Computed values

Nb2IrPd (P4/mmm) by DFT-r2SCAN => volume 16 Å³ per atom
VW2MoSi8 (Pmmm) by PET-OMat-S (machine-learned potential) => lowest optical phonon at the zone centre (negative if imaginary) 139.4 cm⁻¹
PtAu(SO4)2 (C2/m) by DFT-r2SCAN => electrons per atom (filled shells, Pt 5d) 8.0, band centre from the valence band top (filled shells, Pt 5d) -3.11 eV, electrons per atom (filled shells, Au 5d) 9.6, band centre from the valence band top (filled shells, Au 5d) -1.13 eV, electrons per atom (filled shells, S 3p) 1.2, band centre from the valence band top (filled shells, S 3p) -7.76 eV
SnSi2Ge3 (Cm), +1% (001) biaxial strain by DFT-PBEsol => lowest optical phonon at the zone centre (negative if imaginary) 62.41 cm⁻¹
In2Sn3Bi2 (Pnnm) by r2SCAN+rVV10 => volume 29 Å³ per atom
K2TlScCl6 (R3) by r2SCAN+rVV10 shifted to the HSE06 gap => refractive index at 589 nm (across c) 1.78, refractive index at 589 nm (along c) 1.76
NiReF6 (R-3) by DFT-HSE06 => computed least direct gap 4.35 eV
MnGeCl4 (C2/m) by LDA+U => largest spin moment on one atom 4.580 μB
Pd7Pt5 (C2/m) by DFT-r2SCAN => computed band gap 0.0 eV
Ag2ZnGeS4 (I-42m) by AM05 => hole mass (harmonic mean over directions) 0.307 m_e
FeNi6Zn2 (P-62m) by r2SCAN + SOC => spin magnetisation 0.62 T
P-6m2 InSe(0001) on Fm-3m PbS(111) by r2SCAN+rVV10 with HSE06 band edges => valence offset (film less substrate) -1.05 eV
CoRh6Pt (C2/m) by DFT-r2SCAN => mean Bader charge (Co) 0.49 e, mean Bader charge (Rh) -0.03 e, mean Bader charge (Pt) -0.33 e
calcium oxalate (CaC2O4) (Pmna), fluorine at the oxygen position, 4h site at (0, 0.47, 0.18) by r2SCAN with HSE06 band edges => transition level above valence band (+1/0) 2.67 eV, transition level below conduction band (+1/0) 2.26 eV
Ir4Zn2SnGe (P4/mmm) by DFT-r2SCAN => shear modulus 77.8 GPa, Young's modulus 210 GPa, Poisson ratio 0.35, density 15.6 g/cm³, hydrostatic bulk modulus 230 GPa, universal anisotropy index 0.61
Cu2TiF8 (C2/m) by r2SCAN and HSE06 => strongest infrared line 524 cm-1, strongest infrared line's intensity 1415 km/mol, total infrared intensity 4542 km/mol, highest polar longitudinal frequency 722 cm-1